Calculations on Ga3AgY in #119 with DFT-r2SCAN yield an electrons per atom (filled shells, Ga 4p) of 2.4 and a band centre from the Fermi level (filled shells, Ga 4p) of -3.59 eV.
With r2SCAN+rVV10, we obtain for Rb3As2Cl9 in #164 an electrons per atom (filled shells, Rb 4p) of 6.0, a band centre from the valence band top (filled shells, Rb 4p) of -9.89 eV, an electrons per atom (filled shells, As 4s) of 1.9, a band centre from the valence band top (filled shells, As 4s) of -9.62 eV, an electrons per atom (filled shells, As 4p) of 2.3 and an electrons per atom (filled shells, Cl 3p) of 5.5.
With r2SCAN+U, we obtain for InMnTeO6 in #7 an electrons per atom (filled shells, Mn 3d) of 4.9, a band centre from the valence band top (filled shells, Mn 3d) of -3.83 eV, an electrons per atom (filled shells, In 5s) of 0.5, a band centre from the valence band top (filled shells, In 5s) of -6.18 eV, an electrons per atom (filled shells, In 5p) of 0.7 and a band centre from the valence band top (filled shells, In 5p) of -4.58 eV.
Calculations on ordered In0.5Ga0.5F2 in #15 with DFT-r2SCAN yield an electrons per atom (filled shells, In 5s) of 1.7, a band centre from the valence band top (filled shells, In 5s) of -1.99 eV, an electrons per atom (filled shells, In 5p) of 0.5, a band centre from the valence band top (filled shells, In 5p) of -4.30 eV, an electrons per atom (filled shells, Ga 4s) of 0.4 and a band centre from the valence band top (filled shells, Ga 4s) of -8.91 eV.
Calculations on TmRbP4O12 in #14 with DFT-r2SCAN yield an electrons per atom (filled shells, O 2p) of 5.0 and a band centre from the valence band top (filled shells, O 2p) of -2.68 eV.
Calculations on Zr6MnIr5 in Cmmm with DFT-r2SCAN yield an electrons per atom (filled shells, Zr 4d) of 3.0, a band centre from the Fermi level (filled shells, Zr 4d) of -3.15 eV, an electrons per atom (filled shells, Mn 3d) of 5.8, a band centre from the Fermi level (filled shells, Mn 3d) of -2.16 eV, an electrons per atom (filled shells, Ir 5d) of 8.0 and a band centre from the Fermi level (filled shells, Ir 5d) of -3.49 eV.
With DFT-r2SCAN, we obtain for V2Te2O9 in #14 an electrons per atom (filled shells, V 3d) of 2.9, a band centre from the valence band top (filled shells, V 3d) of -3.41 eV, an electrons per atom (filled shells, Te 5s) of 1.4, a band centre from the valence band top (filled shells, Te 5s) of -7.94 eV, an electrons per atom (filled shells, Te 5p) of 1.8 and a band centre from the valence band top (filled shells, Te 5p) of -4.30 eV.
With DFT-r2SCAN, we obtain for Rb4Ca3H10 in I4/mmm an electrons per atom (filled shells, Rb 4p) of 6.0, a band centre from the valence band top (filled shells, Rb 4p) of -9.97 eV, an electrons per atom (filled shells, H 1s) of 1.6 and a band centre from the valence band top (filled shells, H 1s) of -0.60 eV.